{"formula": "Hg3ZnS4", "sg": "P-43m", "case": "interstitial S, in the growth that favours it most", "xc": "r²SCAN+rVV10 with HSE06 band edges", "remark": "further charges may be stable", "formation energy with Fermi level at valence band top (charge +4) [eV]": 0.10, "formation energy with Fermi level at valence band top (charge +3) [eV]": 0.24, "formation energy with Fermi level at valence band top (charge +2) [eV]": 0.29, "formation energy with Fermi level at valence band top (charge +1) [eV]": 0.82, "formation energy with Fermi level at valence band top (charge 0) [eV]": 1.44}
{"formula": "BaAl4S7", "sg": "Pmn21", "case": "Mg on Al's site, site 4b at 0.25 0.18 0.42, in the growth that favours it most", "xc": "r²SCAN with HSE06 band edges", "remark": "further charges may be stable", "formation energy with Fermi level at valence band top (charge +1) [eV]": 1.96, "formation energy with Fermi level at valence band top (charge 0) [eV]": 1.65, "formation energy with Fermi level at valence band top (charge -1) [eV]": 2.43}
{"formula": "monoclinic Ba2LaTaO6", "sg": "P21/c, #14", "case": "antisite La on the Ta sublattice (LaTa), at the chemical potential limit most favorable to the defect", "xc": "r²SCAN with HSE06 band edges", "remark": "further charges may be stable", "formation energy with Fermi level at valence band top (charge 0) [eV]": 3.04, "formation energy with Fermi level at valence band top (charge -1) [eV]": 4.39, "formation energy with Fermi level at valence band top (charge -2) [eV]": 5.75}
{"formula": "rhombohedral LaOF", "case": "native O interstitial (O_i), at the chemical potential limit most favorable to the defect", "xc": "r²SCAN with HSE06 band edges", "remark": "further charges may be stable", "formation energy with Fermi level at valence band top (charge -1) [eV]": 4.19}
{"formula": "Ba2MgC6O6N6", "sg": "R-3", "case": "F on O's site, in equilibrium with the phases into which the crystal would decompose", "xc": "r²SCAN with HSE06 band edges", "remark": "further charges may be stable", "formation energy with Fermi level at valence band top (charge +1) [eV]": -0.51, "formation energy with Fermi level at valence band top (charge 0) [eV]": 3.38, "formation energy with Fermi level at valence band top (charge -1) [eV]": 7.23}
{"formula": "tetragonal Zr3TiO8", "sg": "I-42m, #121", "case": "native Zr interstitial (Zr_i), at the chemical potential limit most favorable to the defect", "xc": "r²SCAN with HSE06 band edges", "remark": "further charges may be stable", "formation energy with Fermi level at valence band top (charge +4) [eV]": -10.68, "formation energy with Fermi level at valence band top (charge +3) [eV]": -6.91}
{"formula": "tetragonal Sr4Se3S", "sg": "P4/mmm, #123", "case": "native S interstitial (S_i), at the chemical potential limit most favorable to the defect", "xc": "r²SCAN+rVV10 with HSE06 band edges", "formation energy with Fermi level at valence band top (charge +2) [eV]": 1.32, "formation energy with Fermi level at valence band top (charge +1) [eV]": 1.01, "formation energy with Fermi level at valence band top (charge 0) [eV]": 1.20, "formation energy with Fermi level at valence band top (charge -1) [eV]": 4.38, "formation energy with Fermi level at valence band top (charge -2) [eV]": 6.87}
{"formula": "Zn2SiO4 phase II", "case": "native O interstitial (O_i), at the chemical potential limit most favorable to the defect", "xc": "r²SCAN with HSE06 band edges", "remark": "further charges may be stable", "formation energy with Fermi level at valence band top (charge +1) [eV]": 1.99, "formation energy with Fermi level at valence band top (charge 0) [eV]": 3.36, "formation energy with Fermi level at valence band top (charge -1) [eV]": 6.72, "formation energy with Fermi level at valence band top (charge -2) [eV]": 9.82}